- TlAlO2 in No. 46: r2SCAN conventional cell volume 239.2 Å³, number of formula units Z 4, volume per atom 14.95 Å³
- Co3Mn in No. 187: PBEsol (remark: doubtful) cell volume 40.53 Å³, number of formula units Z 1
- Tl2CaTe2 in No. 166: r2SCAN+rVV10 unit-cell volume (hexagonal axes) 511.6 Å³, number of formula units Z 3
- SrIn2O4 in No. 40: SevenNet-l3i5+D3(BJ) (machine-learned potential) unit cell volume (Z = 4) 495.5 Å³